Simulation summary

Within r²SCAN, LiBa2IO6 [Fm-3m] is found to have a net magnetization of 0.00 μB/atom.
Within r²SCAN, AsZr$_2$ [I4/mmm, #139] is found to have a net magnetization of 0.00 μB/atom.
BaCu$_2$KP$_2$ [P$\bar{3}$m1, #164] was studied in r2SCAN+rVV10, where its net magnetization equals 0.00 μB/atom.
ScHfPt [Fddd] was studied in PBE, where its net magnetization equals 0.00 μB/atom.
Within r2SCAN+rVV10, B$_2$C$_8$HgN$_8$ [P$\bar{3}$m1, #164] is found to have a net magnetization of 0.00 μB/atom.
Within HSE06, MgMo2O7 [C2] is found to have a net magnetization of 0.00 μB/atom.
Within r2SCANh, Ba$_2$O$_6$TaTl [Fm$\bar{3}$m, #225] is found to have a net magnetization of 0.00 μB/atom.
Within r2SCAN+rVV10, CaNaS$_2$Se$_2$Ta [Pnma, #62] is found to have a net magnetization of 0.00 μB/atom.
BaCrLaO$_4$ [Cmc2$_1$, #36] was studied in r2SCAN+U, where its net magnetization equals 0.00 μB/atom.
GdMn$_2$O$_8$Sr$_3$ [Amm2, #38] was studied in r²SCAN (remark: the magnetic order is undecided), where its net magnetization equals 0.00 μB/atom.
Within r²SCAN, AcO$_4$Ta [I4$_1$/a, #88] is found to have a net magnetization of 0.00 μB/atom.
AgAlPtRu [I$\bar{4}$m2, #119] (in the TiRuAgAl lattice) was studied in PBE (remark: doubtful), where its net magnetization equals 0.20 μB/atom.
AgHg$_2$I$_2$Sb [I$\bar{4}$2d, #122] was studied in r²SCAN, where its net magnetization equals 0.00 μB/atom.
Within r2SCAN+rVV10, BiAsTeS2 [R3m] is found to have a net magnetization of 0.00 μB/atom.
orthorhombic NaO$_3$Ta [Pnma, #62] was studied in r²SCAN, where its net magnetization equals 0.00 μB/atom.
Within r2SCAN+D4, As3POS5 [P21/m] is found to have a net magnetization of 0.00 μB/atom.
Fe(OH)2F [Cc] was studied in r2SCAN+U, where its net magnetization equals 0.00 μB/atom.
BaHfWO6 [P312] was studied in r²SCAN, where its net magnetization equals 0.00 μB/atom.
NiPV$_4$ [I422, #97] was studied in r²SCAN, where its net magnetization equals 0.00 μB/atom.
AuC$_4$Cs$_3$ [I$\bar{4}$m2, #119] was studied in HSE06, where its net magnetization equals 0.00 μB/atom.
Within vdW-DF3-opt2, GaLiS$_2$ [Pmc2$_1$, #26] is found to have a net magnetization of 0.00 μB/atom.
AcBGa$_2$Ru$_2$ [P4/mmm, #123] was studied in r²SCAN, where its net magnetization equals 0.00 μB/atom.
Within r²SCAN, H$_6$MgY [P4/mmm, #123] is found to have a net magnetization of 0.00 μB/atom.
Within PBE, Au$_2$Mn [Cmmm, #65] is found to have a net magnetization of 1.41 μB/atom. When Au2Mn (tetragonal, I4/mmm) is measured, the saturation moment per atom is 1.16 μB (in a saturating field, field-induced ferromagnetic state, extrapolated to infinite field and 0 K, magnetization).
Within r²SCAN, Ca2BN2F [Pnma] is found to have a net magnetization of 0.00 μB/atom.
IrO$_2$Tl [R$\bar{3}$m, #166] was studied in HSE06+D3, where its net magnetization equals 0.00 μB/atom.
Within PBEsol, NaDyTi2O6 [R3] (remark: 4f moments left out) is found to have a net magnetization of 0.00 μB/atom.
Within r²SCAN, LiCu2 [I4/mmm] is found to have a net magnetization of 0.00 μB/atom.
ordered SbTe$_{0.5}$Se$_{0.5}$ [P3m1, #156] was studied in r2SCAN+rVV10, where its net magnetization equals 0.00 μB/atom.
Mn$_3$Pt$_4$Rh [I4/mmm, #139] was studied in r²SCAN (remark: the magnetic order is undecided), where its net magnetization equals 0.46 μB/atom.
Within r2SCAN+rVV10, Cl$_3$HfK$_5$Te$_3$ [P2$_1$/m, #11] is found to have a net magnetization of 0.00 μB/atom.
Cl$_5$FV$_3$ [P$\bar{1}$, #2] was studied in r2SCAN+U+rVV10, where its net magnetization equals 0.00 μB/atom.